[PET-OMAD-S (machine-learned potential)] Au3Pd7 (C2/m): incompressibility = 177 GPa
[r2SCAN meta-GGA] LaCo12B6 (R-3m): average volume per atom = 10.0 Å³ per atom
[r²SCAN+U] RbLaMnWO6 (P21): shortest W–O distance = 1.84 Å, shortest Mn–O distance = 2.14 Å, shortest La–O distance = 2.45 Å, shortest Rb–O distance = 2.75 Å
[r2SCAN meta-GGA] GdBeAlO4 (Pnma): volumetric mass density = 6.20 g/cm³, ΔE vs. competing phases = 156 meV atom⁻¹, atomisation energy per atom = 6.51 eV atom⁻¹